Computed values

compound, symmetry, functional, result
zinc blende ZnS, "F-43m, no. 216", revPBE, cell volume V 164.6 Å³; number of formula units Z 4
CaBe2Ge2, "P4/nmm, no. 129", MACE-MPA-0 (machine-learned potential), cell volume 161.1 Å³; number of atoms in the cell 10
simple cubic tin, -, PET-OMAD-S (machine-learned potential), volume of the conventional unit cell (1 atom) 27.82 Å³; volume per atom 27.82 Å³
WGe, "P4/nmm, no. 129", PET-MAD-S 1.6 (machine-learned potential), cell volume V (4 atoms) 60.43 Å³
Tl2Pb3I8, "C2/m, no. 12", r2SCAN+rVV10, volume of the conventional unit cell 1183 Å³; number of formula units Z 2
SnGe2, "P-1, no. 2", r2SCAN, volume of the unit cell 320.6 Å³; number of formula units Z 4
HfZrTiN3, "C2, no. 5", PBEsol, unit-cell volume (Z = 2) 130.8 Å³
CaLuRh4, "F-43m, no. 216", PBEsol, cell volume 406.1 Å³; number of atoms in the cell 24
La31Cr, "Pm-3m, no. 221", r2SCAN, unit cell volume 1193 Å³; number of atoms in the cell 32
Nd5Mg41, "I4/m, no. 87", r2SCAN, cell volume V 2230 Å³; number of atoms in the cell 92
Sr6Ca5La3, "Pm, no. 6", WC, unit cell volume (14 atoms) 593.5 Å³
Cu3Au-type Cu3Pt, -, PBE, unit-cell volume 52.11 Å³; number of formula units Z 1
BaTaO3, "Pm-3m, no. 221", MACE-MPA-0 (machine-learned potential), cell volume V (Z = 1) 70.66 Å³
Ca2YS3, P-3m1, optB88-vdW, unit cell volume (Z = 1) 133.2 Å³; volume per atom 22.21 Å³
LaAlH6, "R-3m, no. 166", r2SCANh, conventional cell volume (hexagonal axes) 227.4 Å³; number of atoms in the cell 24; volume per atom 9.475 Å³
Hf2Cu2GeSiAs2, P-4m2, r2SCAN, unit cell volume 128.8 Å³; number of atoms in the cell 8